Calculated properties

When Sr2MnTi2O7 (No. 113) is calculated with PBE+U, the net moment is 0.00 μB/formula unit.